First-principles data

Within WC, P incorporated on the S sublattice (P_S) in Fe1 S1 Se1 (P2_1/c, monoclinic) (1 in 8) (remark: doubtful: it includes the strain energy of another functional's geometry) is found to have a substitution energy of 0.33 eV.
Bi incorporated on the Cu sublattice (Bi_Cu) in Ca1 Cu2 O3 (Pmmn, orthorhombic) (1 in 16) was studied in GGA-PBEsol (remark: doubtful), where its substitution energy equals 0.08 eV.
Within HSE, As incorporated on the Al sublattice (As_Al) in elpasolite-type Rb2NaAlF6 (1 in 4) (remark: doubtful: it includes the strain energy of another functional's geometry) is found to have a substitution energy of 7.51 eV.
Within TM, Cr incorporated on the Co sublattice (Cr_Co) in Co2 Ta1 (Fd-3m, cubic) (1 in 16) (remark: doubtful: it includes the strain energy of another functional's geometry) is found to have a substitution energy of 0.22 eV.
Within PET-OMat-S+D3(BJ) (machine-learned potential), Ge incorporated on the As sublattice (Ge_As) (site 1 of 3) in As3 Ga3 In2 Sb2 (Cm, monoclinic) (1 in 9) is found to have a substitution energy of 0.65 eV.
Zn incorporated on the Cd sublattice (Zn_Cd) in Cd1 Ge2 Y2 (P4/mbm, tetragonal) (1 in 6) was studied in BEEF-vdW (remark: doubtful: it includes the strain energy of another functional's geometry), where its substitution energy equals 0.07 eV.
Zr incorporated on the Nb sublattice (Zr_Nb) in 2H-niobium(IV) selenide (P6_3/mmc, hexagonal) (1 in 8) was studied in r²SCAN+D3(BJ) (remark: doubtful: the cells may differ in a second way, such as a distortion that only some of them made, so their differences needn't come from the stated change), where its substitution energy equals -0.98 eV.
Cd incorporated on the Ga sublattice (Cd_Ga) in Ga1 In5 Mg4 (P4/mmm, tetragonal) (1 in 4) was studied in r²SCAN (remark: doubtful), where its substitution energy equals -0.16 eV.
Within LDA, Ge incorporated on the Al sublattice (Ge_Al) (site 2 of 3) in dialuminum trisulfide (R-3, rhombohedral) (1 in 16) (remark: doubtful: it includes the strain energy of another functional's geometry) is found to have a substitution energy of 2.84 eV.
Zn incorporated on the Ag sublattice (Zn_Ag) in Ag2 Ge1 S1 Te2 (Cm, monoclinic) (1 in 12) was studied in GGA-PBEsol, where its substitution energy equals -0.62 eV.
Zr incorporated on the Nb sublattice (Zr_Nb) in Fe1 Nb4 P1 (P4/mcc, tetragonal) (1 in 16) was studied in MACE-MPA-0 (machine-learned potential), where its substitution energy equals -0.14 eV.
Within r²SCAN+D3(BJ)-ATM+SOC, I incorporated on the Te sublattice (I_Te) in As3 Sc4 Te1 (Cmmm, orthorhombic) (1 in 4) (remark: doubtful: it includes the strain energy of another functional's geometry) is found to have a substitution energy of 0.80 eV.
Within MS-PBEl, In substituting for Ge in Sr2Pt3Al4Ge (P-4m2) (1 in 4) (remark: doubtful: it includes the strain energy of another functional's geometry) is found to have a substitution energy of 0.28 eV.
Within r²SCAN, Ti substituting for Sn in fluorite-type PtSn2 (Fm-3m) (1 in 16) (remark: doubtful) is found to have a substitution energy of -1.05 eV.
Within r²SCAN, Ca incorporated on the Nb sublattice (Ca_Nb) in Nb2AlC MAX phase (1 in 16) is found to have a substitution energy of 2.17 eV.
Si incorporated on the Zn sublattice (Si_Zn) in LiNbO3-type zinc metagermanate (R3c, rhombohedral) (1 in 8) was studied in HSE (remark: doubtful: it includes the strain energy of another functional's geometry), where its substitution energy equals -0.19 eV.
Within MACE-MPA-0 (machine-learned potential), Cs substituting for Ba (12-fold site) in Ba2Ta2O7 (Cmcm) (1 in 8) is found to have a substitution energy of 3.94 eV.
Within GGA-PBEsol, Si incorporated on the Co sublattice (Si_Co) in fct CoPt (1 in 16) is found to have a substitution energy of -1.25 eV.
Within PET-OMat-S (machine-learned potential), Y incorporated on the Sr sublattice (Y_Sr) (site 1 of 2) in O9 Ru1 Sr3 Zr2 (P4/mmm, tetragonal) (1 in 6) is found to have a substitution energy of -0.13 eV.
Within r²SCAN, Ag substituting for Ir in Ir2Ni8Zn (C2/m) (1 in 6) is found to have a substitution energy of 0.23 eV.
Within r²SCAN+D3(BJ), Ga incorporated on the Nb sublattice (Ga_Nb) in 2H-niobium(IV) sulfide (1 in 8) is found to have a substitution energy of 3.87 eV.
Within r²SCAN+rVV10, Ni incorporated on the Co sublattice (Ni_Co) (11-fold site) in Co2 Cu1 Ge2 (P2/c, monoclinic) (1 in 12) (remark: doubtful: it includes the strain energy of another functional's geometry) is found to have a substitution energy of -0.26 eV.
Ge substituting for Si (site 1 of 2) in MoSi7C8 (I-4m2) (1 in 14) was studied in r²SCAN, where its substitution energy equals 1.29 eV.
Ge incorporated on the Al sublattice (Ge_Al) in Heusler ZrCo2Al (1 in 8) was studied in GGA-PBEsol, where its substitution energy equals 0.20 eV.